Simulation summary

1. tetragonal Hf4GaSi in I422: BEEF-vdW unit cell volume 231.2 Å³, number of formula units Z 2